indium scandium nitride (InSc₃N₄) (No. 25) / PET-MAD-S 1.6 (machine-learned potential) / unit cell volume: 109.5 Å³ / number of formula units Z: 1
barium cobalt niobium oxide (Ba₄CoNbO₈) (No. 65) / r²SCAN+U / unit cell volume: 443.0 Å³ / number of atoms in the cell: 28 / volume per atom: 15.82 Å³
K12Fe24O41 (P2/m) / r²SCAN+U / unit cell volume: 971.0 Å³ / number of atoms in the cell: 77
caesium tin chloride (No. 194) / r²SCAN+rVV10 / unit cell volume: 331.6 Å³ / number of formula units Z: 2
fcc titanium / PBEsol / unit cell volume (4 atoms): 66.76 Å³ / volume per atom: 16.69 Å³
Y-Au compound YAu (No. 63) / SCAN+rVV10 / unit cell volume: 185.4 Å³ / number of formula units Z: 4 / volume per atom: 23.17 Å³
C₃Mn₂SiTi₂ (No. 194) / r²SCAN / unit cell volume (16 atoms): 165.9 Å³
rhodium silicide (Rh₂Si) (No. 62) / r²SCANh / unit cell volume: 155.9 Å³ / number of atoms in the cell: 12 / volume per atom: 12.99 Å³
Mg-Pd-In compound MgPdIn₂ (No. 63) / r²SCAN / unit cell volume (Z = 4): 324.8 Å³
2H-AuAlO2 (P63/mmc) / MACE-MPA-0 (machine-learned potential) / unit cell volume (Z = 2): 92.28 Å³
face-centered cubic zirconium / EAM (force field) / unit cell volume: 93.86 Å³ / number of atoms in the cell: 4
In2PdNi (P4/mmm) / r²SCAN+SOC / unit cell volume (4 atoms): 65.45 Å³
ordered Cd₀.₅Hg₀.₅Te (No. 156) / Stillinger-Weber (force field) / unit cell volume: 135.4 Å³ / number of atoms in the cell: 4
HgInPSe (R3m) / HSE06+D3 / unit cell volume (hexagonal axes): 314.6 Å³ / number of atoms in the cell: 12
ferroelectric orthorhombic hafnium(IV) oxide / PET-OMAD-S (machine-learned potential) / unit cell volume: 131.1 Å³ / number of atoms in the cell: 12
rubidium potassium copper oxide (Rb₃KCu₄O₄) (No. 44) / HSE12s / unit cell volume: 566.0 Å³ / number of formula units Z: 2